compound & symmetry & case & method & remark & result \\
\hline
Mo2TeS3 & P3m1 & - & r2SCAN+rVV10 & - & NN Mo–S separation 2.40 Å; NN Mo–Te separation 2.70 Å \\
rhombohedral BiVO$_3$ & R3c, No. 161 & - & PBEsol & - & formation energy -1.80 eV/atom \\
tetragonal BaAgSn$_3$ & I4mm, No. 107 & - & PBEsol & - & average DOS within approximately ±0.2 eV of the Fermi level 0.267 states/eV per atom \\
orthorhombic SrY$_4$S$_6$ & Cmcm, No. 63 & - & r²SCAN & - & bulk elastic modulus 73 GPa \\
C7H8N4Te & P21 & - & HSE06+D3 & - & calculated bandgap 2.45 eV \\
Mg2Ni3Si & R-3m & - & r²SCAN & - & median phonon energy weighted by contribution to the resistivity at 77 K 20 meV \\
orthorhombic DyPtGa & Pnma, No. 62 & - & r²SCAN & - & superconducting Tc at mu* = 0.10 in the absence of 4f moments 1.4 K; superconducting Tc at mu* = 0.16 in the absence of 4f moments 0.48 K \\
tetragonal HfAsP & P4/nmm, No. 129 & - & r²SCAN & - & formation energy -0.91 eV/atom \\
monoclinic Al$_3$GaS$_4$Te$_2$ & Cm, No. 8 & - & SOGGA & - & formation energy -0.63 eV/atom \\
trigonal BaCaPt$_2$Ga$_2$ & P-3m1, No. 164 & (11-20) face, 4.4 Å film & PBEsol & - & calculated bandgap 0.00 eV \\
TiGe & Pnma & - & r²SCAN & - & σ$_{abs}$/V for a small spherical nanoparticle in water at λ = 400–700 nm 15 μm²/μm³; σ$_{abs}$/V for a small spherical nanoparticle in water at λ = 700–1350 nm 5.4 μm²/μm³ \\
orthorhombic Th$_2$O(PO$_4$)$_2$ & Cmce, No. 64 & mobile holes (h⁺) & HSE06 with spin–orbit coupling & - & absolute Seebeck coefficient S(T = 900 K) at doping level N = 1e+18 cm⁻³ 781 μV/K; absolute Seebeck coefficient S(T = 900 K) at doping level N = 1e+19 cm⁻³ 583 μV/K; absolute Seebeck coefficient S(T = 900 K) at doping level N = 1e+20 cm⁻³ 385 μV/K; absolute Seebeck coefficient S(T = 900 K) at doping level N = 1e+21 cm⁻³ 194 μV/K \\
tetragonal Ca$_3$Pd$_5$Zn$_2$ & P4/mbm, No. 127 & - & r²SCAN & - & formation energy -0.64 eV/atom \\
tetragonal Rh$_2$TiIn & I4/mmm, No. 139 & - & r²SCAN & - & NN Rh–In separation 2.73 Å; NN Rh–Ti separation 2.73 Å \\
tetragonal TiTa$_4$Ir$_5$ & P4/mmm, No. 123 & - & r²SCAN & - & imaginary part of the interband dielectric function at 0.5 eV 61; imaginary part of the interband dielectric function at 0.75 eV 29; imaginary part of the interband dielectric function at 1 eV 13; imaginary part of the interband dielectric function at 1.25 eV 7.4; imaginary part of the interband dielectric function at 1.5 eV 7.4; imaginary part of the interband dielectric function at 2 eV 17 \\
orthorhombic YO & Fddd, No. 70 & - & r²SCAN & - & R(450 nm) 17 %; R(550 nm) 32 %; R(633 nm) 44 %; R(650 nm) 46 % \\
Y3Ag4 & I4/mmm & - & r²SCAN & - & volume 23.0 Å³/atom \\
orthorhombic LiNb$_6$Cl$_{19}$ & Pmma, No. 51 & chlorine vacancy, site 2f at 0.25 0.5 0.58 & r2SCAN+rVV10 with HSE06 band edges & further charges may be stable & emission bandwidth at room temperature for hole capture by a center of charge 0 0.23 eV \\
monoclinic Ca$_2$ZnWO$_6$ & C2/m, No. 12 & - & r²SCAN & - & formation energy -2.68 eV/atom \\
rhombohedral Sr$_3$Rh$_2$O$_6$ & R-3c, No. 167 & at 600 K & r²SCAN & - & κ$_L$ along a in a single 100 nm grain 1.8 W m-1 K-1; single-grain lattice thermal conductivity κ$_l$ (b axis, 100 nm grain) 1.8 W m-1 K-1; lattice thermal conductivity κ$_L$ of an individual 100 nm crystallite along the c axis 3.4 W m-1 K-1 \\
La2Zn2O5 & Pnma & F on O's site, site 8d at 0.21 0.52 0.29 & HSE06 & - & (-/+) level relative to the valence band maximum 3.05 eV; (-/+) level's depth below the conduction band minimum 0.35 eV \\
hexagonal Ti$_3$C$_2$Bi & P6$_3$/mmc, No. 194 & - & r²SCAN & - & 3d-projected electron count per Ti site in the occupied bands 2.8; centre of gravity of the occupied Ti 3d states with respect to the Fermi energy -2.90 eV; 2p-projected electron count per C site in the occupied bands 3.4; centre of gravity of the occupied C 2p states with respect to the Fermi energy -3.59 eV; 6s-projected electron count per Bi site in the occupied bands 1.8; centre of gravity of the occupied Bi 6s states with respect to the Fermi energy -11.95 eV \\
cubic Ba$_6$Sn$_2$NF & Fm-3m, No. 225 & - & r2SCAN+rVV10 & - & color coordinate L* 69; a* (CIELAB colour) 0.00; CIELAB b* 5; chroma in the CIE L*a*b* colour space 5 \\
Y3Al4Si2 & P-62m & - & r²SCAN & - & plasma frequency 2.27 eV; Fermi velocity v$_F$ (rms) 3.12 ×10⁵ m/s; electrical resistivity times electron MFP 32.1 ×10⁻¹⁶ Ω m²; plasma frequency along the direction where it is lowest 1.96 eV; max. plasma freq. 2.80 eV; best-axis ρλ 23.6 ×10⁻¹⁶ Ω m² \\
cubic spinel Ge$_3$N$_4$ & - & - & AK13 & - & m$_e$* 0.22 m0 \\
rhombohedral Y$_3$AlO$_6$ & R-3, No. 148 & at 600 K & r²SCAN & - & κ$_L$ along a in a single 100 nm grain 3.7 W m-1 K-1; single-grain lattice thermal conductivity κ$_l$ (b axis, 100 nm grain) 3.7 W m-1 K-1; lattice thermal conductivity κ$_L$ of an individual 100 nm crystallite along the c axis 3.1 W m-1 K-1 \\
monoclinic ScB$_{12}$H$_{12}$ & C2/c, No. 15 & - & HSE06 & - & magnitude of the largest Sc magnetic moment within atomic spheres 0.53 μ_B \\
orthorhombic Ca$_6$Zn$_5$Sn & Immm, No. 71 & - & r²SCAN & - & imaginary part of the interband dielectric function at 0.5 eV 60; imaginary part of the interband dielectric function at 0.75 eV 25; imaginary part of the interband dielectric function at 1 eV 19; imaginary part of the interband dielectric function at 1.25 eV 11; imaginary part of the interband dielectric function at 1.5 eV 12; imaginary part of the interband dielectric function at 2 eV 12 \\
amorphous In$_{32.1}$Si$_{6.6}$O$_{61.3}$ & - & - & r2SCAN+rVV10 & a learned potential made the glass & minimum thermal conductivity at room temperature (Cahill-Pohl model) 0.89 W m-1 K-1; high-temperature minimum thermal conductivity (Cahill model) 0.99 W m-1 K-1; P-wave velocity V$_P$ 4.97 km s⁻¹; v$_T$ 2.45 km s⁻¹ \\
rhombohedral AlIrF$_6$ & R-3, No. 148 & - & r²SCAN & - & ν of the strongest IR band 590 cm-1; absolute infrared intensity of the most intense band 1311 km/mol; total infrared intensity 2805 km/mol; max. polar LO freq. 732 cm-1 \\
Ba3BeN2O & P4/mmm & - & HSE06 & - & lowest zone-center optical phonon frequency (negative if imaginary) 44.82 cm-1 \\
monoclinic SrAs$_3$ & C2/m, No. 12 & (110) face, As-terminated, with Sr beneath & r2SCAN+rVV10 & - & tensile surface stress τ averaged over in-plane directions 0.6 N/m \\